Computed values

Within PBEsol, the (010) facet of MgNiIn intermetallic (Pnma) (6.4-Å-thick slab) is found to have an electron work function of 3.98 eV.